r2SCAN gives DyPt8P2 (C2/m) a unscreened plasma energy of free electrons of 3.72 eV, a least unscreened plasma energy over polarisations of 3.21 eV, a plasmonic quality −ε1/ε2 at 633 nm of 0.13, a sunlight absorbed by an opaque piece of 40 %, a daylight through a 10 nm film of 22 % and a mean interband ε2 from 800 to 2500 nm of 43.
r2SCAN gives cubic titanium rhodium boride (Ti2Rh6B) (Fm-3m, cubic) a unscreened plasma energy of free electrons of 4.60 eV, a lowest plasmon of 10.27 eV, a sunlight absorbed by an opaque piece of 39 %, a daylight through a 10 nm film of 8 % and a mean interband ε2 from 800 to 2500 nm of 31.
r2SCAN predicts that hexagonal Zr5CBi3 (P63/mcm, hexagonal) has a unscreened plasma energy of free electrons of 2.39 eV, a least unscreened plasma energy over polarisations of 1.74 eV, a lowest plasmon of 17.43 eV, a sunlight absorbed by an opaque piece of 46 %, a daylight through a 10 nm film of 22 % and a width of hyperbolic range of 0.00 eV.
r2SCAN gives cubic ZrMoMn4 intermetallic (F-43m, cubic) a unscreened plasma energy of free electrons of 1.68 eV, a lowest plasmon of 16.81 eV, a sunlight absorbed by an opaque piece of 42 %, a daylight through a 10 nm film of 17 % and a mean interband ε2 from 800 to 2500 nm of 43.
r2SCAN gives Zr6RuIr5 (P2/m) a unscreened plasma energy of free electrons of 4.30 eV, a least unscreened plasma energy over polarisations of 3.52 eV, a lowest plasmon of 14.11 eV, a plasmonic quality −ε1/ε2 at 633 nm of 0.06, a sunlight absorbed by an opaque piece of 42 % and a daylight through a 10 nm film of 22 %.
r2SCAN predicts that tetragonal Mg4RhGa intermetallic (I4/mcm, tetragonal) has a unscreened plasma energy of free electrons of 5.25 eV, a least unscreened plasma energy over polarisations of 4.99 eV, a lowest plasmon of 12.41 eV, a plasmonic quality −ε1/ε2 at 633 nm of 0.67, a sunlight absorbed by an opaque piece of 31 % and a daylight through a 10 nm film of 29 %.
r2SCAN+rVV10 gives monoclinic Y6P2Te3S (C2/m, monoclinic) a unscreened plasma energy of free electrons of 3.39 eV, a least unscreened plasma energy over polarisations of 2.33 eV, a lowest plasmon of 16.53 eV, a sunlight absorbed by an opaque piece of 57 %, a daylight through a 10 nm film of 52 % and a width of hyperbolic range of 0.73 eV.
r2SCAN predicts that tetragonal PtCu4Zn5 intermetallic (P4/mmm, tetragonal) has a unscreened plasma energy of free electrons of 7.82 eV, a least unscreened plasma energy over polarisations of 7.36 eV, a lowest plasmon of 13.49 eV, a plasmonic quality −ε1/ε2 at 633 nm of 2.7, a sunlight absorbed by an opaque piece of 21 % and a daylight through a 10 nm film of 51 %.
r2SCAN gives monoclinic Pd2Ag2AuIn2 intermetallic (C2/m, monoclinic) a unscreened plasma energy of free electrons of 6.80 eV, a least unscreened plasma energy over polarisations of 6.26 eV, a plasmonic quality −ε1/ε2 at 633 nm of 1.1, a sunlight absorbed by an opaque piece of 27 %, a daylight through a 10 nm film of 36 % and a width of hyperbolic range of 0.00 eV.
r2SCAN gives orthorhombic SrPtSn4 intermetallic (Cmcm, orthorhombic) a unscreened plasma energy of free electrons of 4.49 eV, a least unscreened plasma energy over polarisations of 4.11 eV, a lowest plasmon of 13.49 eV, a plasmonic quality −ε1/ε2 at 633 nm of 0.51, a sunlight absorbed by an opaque piece of 32 % and a daylight through a 10 nm film of 21 %.
r2SCAN predicts that PdCuZn (I4mm) has a unscreened plasma energy of free electrons of 7.16 eV, a least unscreened plasma energy over polarisations of 6.78 eV, a lowest plasmon of 11.98 eV, a plasmonic quality −ε1/ε2 at 633 nm of 0.87, a sunlight absorbed by an opaque piece of 27 % and a daylight through a 10 nm film of 35 %.
r2SCAN+rVV10 gives orthorhombic lanthanum lead antimonide (La2PbSb) (Cmcm, orthorhombic) a unscreened plasma energy of free electrons of 2.18 eV, a least unscreened plasma energy over polarisations of 1.77 eV, a lowest plasmon of 12.06 eV, a sunlight absorbed by an opaque piece of 57 %, a daylight through a 10 nm film of 33 % and a width of hyperbolic range of 0.00 eV.